Simulation summary

La6CrSn2S14 (space group P1); r²SCAN; average QTAIM charge of La 1.95 e; average QTAIM charge of Cr 1.19 e; average QTAIM charge of Sn 1.60 e; average QTAIM charge of S -1.15 e
K6AuCl5 (space group C2/m); r2SCAN+rVV10; average QTAIM charge of K 0.84 e; average QTAIM charge of Au -0.78 e; average QTAIM charge of Cl -0.85 e
IrCuZn3 (space group C2/m); r²SCAN; average QTAIM charge of Ir -0.97 e; average QTAIM charge of Cu -0.06 e; average QTAIM charge of Zn 0.34 e
SrThNb2O8 (space group I-4); r²SCAN; average QTAIM charge of Sr 1.66 e; average QTAIM charge of Th 2.88 e; average QTAIM charge of Nb 2.76 e; average QTAIM charge of O -1.26 e
Zr2MoSi2 (space group P4/mbm); r²SCAN; average QTAIM charge of Zr 1.46 e; average QTAIM charge of Mo -0.27 e; average QTAIM charge of Si -1.32 e
Ta3C2 (space group R-3c); r²SCAN; average QTAIM charge of Ta 1.36 e; average QTAIM charge of C -2.04 e
LiBa2OsN4 (space group P21/m); r²SCAN; average QTAIM charge of Li 0.87 e; average QTAIM charge of Ba 1.44 e; average QTAIM charge of Os 1.80 e; average QTAIM charge of N -1.39 e
BaAuZn (space group C2/m); r²SCAN; average QTAIM charge of Ba 1.23 e; average QTAIM charge of Au -1.13 e; average QTAIM charge of Zn -0.10 e
HfZr3 (space group P63/mmc); r²SCAN; average QTAIM charge of Hf -0.68 e; average QTAIM charge of Zr 0.24 e
La14MgAl (space group P4/mmm); r²SCAN; average QTAIM charge of La 0.15 e; average QTAIM charge of Mg -0.56 e; average QTAIM charge of Al -1.58 e
Cs2LiCeI6 (space group Fm-3m); r2SCAN+U; average QTAIM charge of Cs 0.87 e; average QTAIM charge of Li 0.91 e; average QTAIM charge of Ce 1.85 e; average QTAIM charge of I -0.75 e
FrVP2S7 (space group C2); r2SCAN+rVV10; average QTAIM charge of Fr 0.86 e; average QTAIM charge of V 1.55 e; average QTAIM charge of P 1.58 e; average QTAIM charge of S -0.80 e